Computed values

r2SCAN+DMFT at 600 K gives rutile NbO2 (P42/mnm) (double counting: following, bands: r2scan, kelvin: 600) (remark: with mostly assumed scattering) an electronic thermal conductivity κe in the paramagnetic state at 600 K from DMFT of 34.7 W/mK.
r2SCAN+DMFT at 600 K predicts that cubic SrVO3 (remark: with mostly assumed scattering) has an electronic thermal conductivity κe in the paramagnetic state at 600 K from DMFT of 18.0 W/mK.